DFT results

YRhCoP2 (space group I-4m2, no. 119) by DFT (r2SCAN) (remark: not the ground state) => magnetic moment 1.40 μB/formula unit
CaCr6S8 (space group R-3, no. 148) by DFT (r2SCAN) => magnetic moment 0.00 μB/formula unit
Sr2VSe4 (space group I4/mmm, no. 139) by DFT (r2SCAN) (remark: another spin order may be lower) => magnetic moment 1.08 μB/formula unit
CoI2 (space group P4/mmm) by SCAN (remark: not the ground state) => magnetic moment 2.62 μB/formula unit